LaCrCl3F3 (Fmm2) was studied in r2SCAN+rVV10, where its unit-cell volume (Z = 4) equals 790.5 Å³.
W8Al3C (P422) was studied in MACE-MPA-0 (machine-learned potential), where its unit-cell volume equals 173.2 Å³ and its number of formula units Z equals 1.
BiRuTaO7 (Pnma) was studied in r2SCAN+rVV10, where its unit-cell volume equals 974.4 Å³ and its number of atoms in the cell equals 80.
Zr3CoAl3Sn2 (P-62m) was studied in GGA-PBEsol, where its unit-cell volume (9 atoms) equals 166.7 Å³ and its volume per atom equals 18.52 Å³.
SiTe2 (silicon ditelluride) (Ibam) was studied in LDA, where its unit-cell volume equals 370.9 Å³ and its number of atoms in the cell equals 12.
Within r2SCAN+U, BaFe2O3 (Immm) is found to have a unit-cell volume of 163.3 Å³ and a number of formula units Z of 2.
Within r²SCAN, In8Ir(PF6)7F6 (P-1) is found to have a unit-cell volume of 958.7 Å³ and a number of formula units Z of 1.
Ba2GaO3Cl (P4/nmm) was studied in r2SCAN+rVV10, where its unit-cell volume equals 244.1 Å³ and its number of atoms in the cell equals 14.
Within GGA-PBEsol, Mn3Rh2Pt (P-3m1) is found to have a unit-cell volume of 165.2 Å³ and a number of formula units Z of 2.
Within SevenNet-l3i5 (machine-learned potential), Ag2CuAl (I-4m2) is found to have a unit-cell volume of 125.3 Å³, a number of formula units Z of 2 and a volume per atom of 15.66 Å³.
Within r²SCAN, Gd3As2Te (C2/m) is found to have a unit-cell volume of 647.5 Å³ and a number of formula units Z of 4.
Cs3ScSb2Te6 (C2/m) was studied in r2SCAN+rVV10, where its unit-cell volume equals 906.7 Å³ and its number of formula units Z equals 2.
Within SevenNet-l3i5 (machine-learned potential), TaTi2O6 (P42/mnm) is found to have a unit-cell volume (18 atoms) of 202.3 Å³.
Within GGA-PBE, chalcopyrite lithium indium ditelluride is found to have a unit-cell volume of 545.2 Å³, a number of formula units Z of 4 and a volume per atom of 34.07 Å³.
Cs2KMoCl6 (Fm-3m) was studied in LDA, where its unit-cell volume equals 1114 Å³ and its number of atoms in the cell equals 40.
Within PET-MAD-S 1.6 (machine-learned potential), Cs2KIn2I5 (C2/m) is found to have a unit-cell volume (Z = 2) of 969.4 Å³.